Simulation summary

compound, space group, system, method, remark, result, experiment
I-42d CuInS2(110) on F-43m ZnSe(110), -, -, r2SCAN+rVV10 with dielectric-dependent hybrid r2SCAN band edges, -, valence band offset (CuInS₂ relative to ZnSe) 0.71 eV, -
Pd₂YMg₂, I4/mmm, -, DFT (LDA), -, heat of formation -0.62 eV atom⁻¹, -
Al₂CuSbSe₂, I4̄m2, -, DFT-r2SCAN, -, volume per atom 24.1 A^3/atom, -
Co₃AgBa₂F₁₂, C2/m, -, r2SCAN+U, -, electron occupation of the 4d subshell per silver atom 10; centroid of the occupied Ag 4d PDOS (E_VBM = 0) -0.62 eV; electron occupation of the 5p subshell per barium atom 5.9; centroid of the occupied Ba 5p PDOS (E_VBM = 0) -11.19 eV; electron occupation of the 3d subshell per cobalt atom 7.0; centroid of the occupied Co 3d PDOS (E_VBM = 0) -3.35 eV, -
TiBa₂F₆, P2₁, -, r2SCAN+U, -, heat of formation -3.87 eV atom⁻¹, -
27R-SiC, R3m, uniaxial strain ε = +2% along [0001], DFT-r2SCAN, -, cell length a 3.074 Å; unit-cell parameter c 69.36 Å; mass per unit volume 3.168 g/cm³; ⟨dNN⟩ 1.889 Å; minimum first-shell distance around Si 1.888 Å; longest Si bond length in the first coordination shell 1.924 Å, "unstrained SiC (27R, R3m): a = 3.073, c = 67.86 Å, density = 3.21 g/cm³"
"AlAs/AlGaAs (Al fraction 0.75) heterojunction, coherently strained to (001)-oriented Al₀.₆₂₅Ga₀.₃₇₅As", -, -, HSE06+SOC, -, conduction band offset (Al₀.₇₅Ga₀.₂₅As relative to AlAs) 0.142 eV; valence band offset (AlAs relative to Al₀.₇₅Ga₀.₂₅As) -0.151 eV; calculated energy gap of AlAs 1.985 eV; calculated energy gap of Al₀.₇₅Ga₀.₂₅As 1.975 eV, -
lepidocrocite (FeO2H), Cmcm, -, r2SCAN+U, -, paramagnetic Curie temperature θp -474 K, "FeO2H (β, I4/m): Curie-Weiss temperature = -640 K"
In₄NiMg, Cmcm, -, r2SCAN+rVV10, -, width of the energy window where the principal components of Re ε differ in sign 0.00 eV; CIELAB chroma 2; CIELAB L* 88; CIELAB a* 0.00; b* component in CIE L*a*b* color space 2; lowest principal plasma energy 4.40 eV, -
amorphous Ge32As24Te44, -, -, r2SCAN+rVV10, a learned potential made the glass, dens. 5.32 g/cm³, -
vertical MoSSe/Mo₀.₇₅W₀.₂₅Te₂ heterostructure of monolayers, -, -, r2SCAN+rVV10, -, binding energy Eb 17.43 meV/Å^2; interlayer separation 3.731 Å; interface dipole Δ 0.048 eV, -
Ba3BiO, Pm-3m, -, DFT-r2SCAN, -, superconducting gap Δ 0.029 meV; London length λL 69 nm; coherence length 2600 nm; electronic specific heat coefficient γ including electron-phonon enhancement 9.4 mJ/(K² mol of formula units); DOS at EF summed over both spin channels 0.57 per eV per atom; plasma energy ħω_p 3.4 eV, -
wurtzite-stannite CdCu₂SiSe₄, -, -, Boltzmann equation in r2SCAN, -, "relative coherence contribution to the lattice thermal conductivity at room temperature (BTE, r2SCAN) 4.31 %; κL anisotropy (max/min) at room temperature from the r²SCAN phonon BTE 1.35; lattice thermal conductivity along the least conductive direction at room temperature (BTE, r2SCAN) 2.31 W m⁻¹ K⁻¹; mean relative phonon linewidth at room temperature (BTE, r2SCAN) 3.34 %; orientationally averaged κ_lat at room temperature from r2SCAN 2.81 W m⁻¹ K⁻¹", -
TaMoTiC₃, P3m1, -, PET-OMat-S (machine-learned potential), -, volume per atom 10.6 A^3/atom, -
trigonal PtSe₂ (0001) on monoclinic TiS₃ (101̄), -, -, r2SCAN+rVV10, -, shortest film–substrate distance 3.19 Å; interface dipole Δ -0.10 eV, -
InZnPd₂, Fm3̄m, -, DFT-r2SCAN, -, reflectivity (450 nm) 32 %; reflectivity (550 nm) 54 %; reflectivity (633 nm) 79 %; reflectivity (650 nm) 82 %, -